compound; space group; functional; remark; total magnetic moment per formula unit [μB]
RbAu2Br6Cl; P-1; r2SCAN+rVV10; -; 0.00
AuIn2; P-3m1; GGA-PBE; -; 0.00
MnGa4; Im-3m; HSE06; not the ground state; 0.99
Ho2RuPt; P2_1/m; r²SCAN; 4f moments left out; 0.00
manganese disilicide (MnSi2); P4/mmm; WC; -; 0.40
FeWSn2; P21; GGA-PBE; another spin order may be lower; 2.08
Sc2TaWC4; R-3m; r²SCAN; -; 0.00
MnSb2O6; P321; PBE+U; -; 1.67
ZnPdIn2Te4; I-42m; r²SCAN; -; 0.00
CsBeAs; Imma; r²SCAN; -; 0.00
cubic inverse perovskite Ba3SnN; -; r²SCAN; the magnetic order is undecided; 0.00
LiVOF2; C2/c; r²SCAN; -; 0.00
Li8Cd4InSn2SbTe16; P-4; r2SCAN+rVV10; -; 0.00
HfFeIr2Co2Al2; P-4m2; SOGGA; another spin order may be lower; 5.64
Cu3FeRh4O9; P-6m2; r2SCAN+U+rVV10; the magnetic order is undecided; 0.00
UCo6Ge6; P6/mmm; HSE06; -; 3.73
Ca3CTe; Pm-3m; r2SCAN+rVV10; -; 0.00
Rb3UPu2Te6; C2/m; r2SCAN+rVV10; -; 13.00
vanadium tetrafluoride (VF4); Pmna; r2SCAN+U+rVV10; -; 0.00
hexagonal indium zinc sulfide; P-3m1; HSE06+D3; -; 0.00
Pb4HfS6; R-3c; r2SCAN+rVV10; -; 0.00
Au3Zn (R2); -; r²SCAN; -; 0.00
MoTlOCl4; C2; rVV10; another spin order may be lower; 1.00
Ra4TiO6; I4/mmm; r²SCAN; -; 0.00